First-principles data

Rb2La2US6 (C2/m) by r2SCAN+rVV10 => electron effective mass at 8° from the a axis 36 m_e
K2Na2NpO4 (C2/m) by DFT-r2SCAN => electron effective mass along the b axis 0.77 m_e, electron effective mass at 5° from the a axis 0.82 m_e, electron effective mass along a direction 5° from the reciprocal axis c* 0.95 m_e